Computed values

compound  symmetry  system  functional  result
Y3Ni4B4C3  I4/mmm  neutral B vacancy, site 4e at 0 0 0.14, B-rich  r2SCAN meta-GGA  formation energy of the unrelaxed defect 3.15 eV
ThSi2-type YSi2  I41/amd  neutral Si vacancy, Si-rich  r2SCAN meta-GGA  formation energy of the unrelaxed defect -0.28 eV
Sc2Ni  Fd-3m, No. 227  neutral vacant nickel site, Ni-rich growth conditions  r2SCAN meta-GGA  formation energy of the unrelaxed defect 2.28 eV; change in total magnetization 0.0 μ_B
ScZr4Se8  R-3m, No. 166  neutral vacant scandium site, Sc-rich growth conditions  r2SCAN meta-GGA  formation energy of the unrelaxed defect 2.87 eV; change in total magnetization 0.0 μ_B
Pb3SnTe4  P4/mmm, No. 123  neutral vacant tellurium site, Wyck. 1d, frac. coords [0.5, 0.5, 0.5], Te-rich regime  r2SCAN+rVV10  formation energy of the unrelaxed defect 2.62 eV; change in total magnetization 0.0 μ_B
Pr3WO6(BO3)  P6_3, No. 173  neutral vacant praseodymium site, Pr-rich growth conditions  r2SCAN meta-GGA  formation energy of the unrelaxed defect 15.92 eV; net magnetic moment change without the 4f contribution 1 μ_B
verbeekite (palladium diselenide)  -  neutral vacant selenium site, Se-rich growth conditions  r2SCAN meta-GGA  formation energy of the unrelaxed defect 2.28 eV; change in total magnetization 0.0 μ_B
Sc2SnO2  I4/mmm  neutral Sc vacancy, Sc-rich  r2SCAN meta-GGA  formation energy of the unrelaxed defect 8.15 eV; change in total magnetization 0.0 μ_B
TlCuPO4  C2/c, No. 15  neutral vacant phosphorus site, P-rich growth conditions  r2SCAN meta-GGA  formation energy of the unrelaxed defect 15.52 eV; change in total magnetization 1 μ_B
ordered ZnSe0.75S0.25  R3m, No. 160  neutral vacant sulfur site, S-rich growth conditions  r2SCAN meta-GGA  formation energy of the unrelaxed defect 4.62 eV; change in total magnetization 0.0 μ_B
η-Mn3N2  I4/mmm  neutral Mn vacancy, site 2a at 0 0 0, Mn-rich  r2SCAN meta-GGA  formation energy of the unrelaxed defect 1.83 eV; change in total magnetization 3.7 μ_B
Gd6WO12  R-3, No. 148  neutral vacant oxygen site, 18f position, fractional coordinates 0.04, 0.18, 0.89, oxygen-rich environment  r2SCAN meta-GGA  formation energy of the unrelaxed defect 6.53 eV; change in total magnetization 0.0 μ_B
Cr3Si-type V3As  -  neutral vacant vanadium site, V-rich growth conditions  r2SCAN meta-GGA  formation energy of the unrelaxed defect 2.37 eV; change in total magnetization 0.0 μ_B
LaRhSi2  Cmcm  neutral Si vacancy, site 4c at 0 0.46 0.25, Si-rich  r2SCAN meta-GGA  formation energy of the unrelaxed defect 2.05 eV; change in total magnetization 0.0 μ_B
inverse spinel Mg2SnO4  Imma  neutral Mg vacancy, site 4c at 0.25 0.25 0.25, Mg-rich  r2SCAN meta-GGA  formation energy of the unrelaxed defect 10.27 eV; change in total magnetization 2 μ_B
Sr3Al2Sn2  Immm, No. 71  neutral vacant aluminum site, Al-rich growth conditions  r2SCAN meta-GGA  formation energy of the unrelaxed defect 1.53 eV